We ran r2SCAN meta-GGA on La2AuAgSb4 in P-4m2 and found that its conventional cell volume (8 atoms) is 213.0 Å³ and its volume per atom is 26.63 Å³.

We ran BEEF-vdW on HfZr₂S₄Se₂ in P-3m1 and found that its unit-cell volume is 230.3 Å³ and its number of formula units Z is 1.

We ran GGA-PBE on intermetallic Li₂Al₄PtNi in R-3m and found that its cell volume (hexagonal axes) is 322.7 Å³ and its number of atoms in the cell is 24.

When CaPdAuP₂ (calcium palladium gold phosphide) in I-4m2 is calculated with SG4, the unit cell volume is 172.1 Å³ and the number of atoms in the cell is 10.